Computed values

* ordered MgSiP0.5Sb1.5 (C2, no. 5): LAK calculated VBM–CBM gap 1.36 eV
* Cs2I4Sn (I4/mmm, no. 139): r2SCAN+rVV10 shifted to the HSE06 gap static refractive index n(0) 2.38, electronic contribution to the dielectric constant 5.65, real refractive index (589 nm) 2.41, double refraction at long wavelengths 0.463, Δn at 589 nm 0.335, direct absorption onset at α = 1 μm⁻¹ 1.17 eV
* AsAuSb2 (Cm, no. 8): r2SCAN Au-5d N(E_F) per eV per Au atom 0.12, Sb-5s N(E_F) per eV per Sb atom 0.039, Sb-5p N(E_F) per eV per Sb atom 0.41, As-4s N(E_F) per eV per As atom 0.029, As-4p N(E_F) per eV per As atom 0.21
* AuCl3Li4 (Pm-3m, no. 221): HSE06 cell volume per atom 17.8 Å^3/atom
* SrTiTeO6 (P312): r2SCAN (remark: signs depend on the cell's orientation) r22^el -0.85 pm/V, r41^el 0.00 pm/V
* AgCa2Cu3P4 (P-4m2, no. 115): r2SCAN B_0 96 GPa
* BaGaB4O8(OH)·H2O (P-1, no. 2): r2SCAN shifted to the HSE06 gap static refractive index n(0) 1.60, electronic contribution to the dielectric constant 2.56, real refractive index (589 nm) 1.61, double refraction at long wavelengths 0.062, Δn at 589 nm 0.064, ν_d 75
* O8PtS2Sr (C2/m, no. 12): r2SCAN (remark: elastically unstable) C11 33.0 GPa, C12 20.9 GPa, C13 19.1 GPa, C22 178 GPa, C23 53.5 GPa, C33 59.7 GPa
* Nd3InC (Pm-3m): r2SCAN N(E_F) 0.30 per eV per atom
* O2Pb (C2/m, no. 12): PET-OMat-S (machine-learned potential) wavenumber of the lowest-lying optical phonon at the Brillouin zone centre (negative if imaginary) 71.14 cm⁻¹
* BaPdBi (P63/mmc): r2SCAN+rVV10 worst-axis ρ_0λ 106 ×10⁻¹⁶ Ω m²
* Co2TaY2 (Immm, no. 71), under biaxial strain of -1.5% in the (001) plane: PBEsol cell volume per atom 18.3 Å^3/atom